Calculated properties

* monoclinic CsSrSiO3(OH) (#4): r²SCANh high-frequency relative permittivity 2.46, frequency of the lowest Γ-point optical mode 31 cm-1, highest Γ-point phonon frequency including LO–TO splitting 2816 cm-1
* Hg2TeI (Ima2): r²SCAN+rVV10 real part of the dielectric function at 633 nm 6.9, imaginary part of the dielectric function at 633 nm 3.8
* monoclinic Y5Ru2 (#15): DFT-r2SCAN g(E_F) 0.77 per eV per atom
* tetragonal CuCoCrO4 (#91): r²SCAN+U mass per unit volume 5.86 g/cm³
* rhombohedral BaCaCuAl (#160): DFT (LDA) (remark: doubtful: it includes the strain energy of another functional's geometry) ΔE_f -0.10 eV/atom
* hexagonal Na2MgPb (#194): r²SCAN + spin-orbit coupling (remark: The undoped crystal's own electrons and holes change the coefficient by 10 μV/K or more up to 10²⁰ per cm³ at 300 K, up to 10²⁰ at 600 K and up to 10²⁰ at 900 K, and the second set's often at heavier doping and lower temperature too. Those values, of which some even have their sign reversed, hang on the overlap, and on giving electrons and holes the same relaxation time. r2SCAN can close a real gap. HSE06 gives these bands no gap) intrinsic Seebeck coefficient at room temperature 1 uV/K, intrinsic Seebeck coefficient at 600 K -6 uV/K, intrinsic Seebeck coefficient at 900 K -25 uV/K
* orthorhombic Mg8AgZn2 (#71): DFT-r2SCAN ρλ along the worst axis 15.5 ×10⁻¹⁶ Ω m²
* tetragonal BeZnGe2As4 (#82), O-on-As substitution (O_As): r²SCAN with HSE06 band edges ZPL energy for electron capture by the 0 charge state 0.90 eV, lattice relaxation energy for electron capture by the 0 charge state 0.43 eV, average phonon energy for electron capture in charge state 0 25 meV, lower bound on the electron–phonon coupling strength (Huang–Rhys S) for electron capture at defect charge 0 17.2, classical barrier for electron capture by multiphonon emission at a center of charge 0 0.13 eV, E_em (radiative e⁻ capture, initial charge 0) 0.47 eV